Calculated properties

Formula & Symmetry & Functional & Mean Bader basin volume (Na) [Å³] & Mean Bader basin volume (Tl) [Å³] & Mean Bader basin volume (Ti) [Å³] & Mean Bader basin volume (Cl) [Å³] \\
\hline
NaTl$_{2}$TiCl$_{6}$ & P$\bar{1}$ & r²SCAN+U+rVV10 & 8.5 & 31.2 & 9.4 & 29.4 \\